PBEsol gives Ba6InAu [I4/mmm] a volume of the unit cell (16 atoms) of 734.9 Å³.
RPBE gives Cu [Fm-3m] a volume of the unit cell of 49.66 Å³ and a number of atoms in the cell of 4.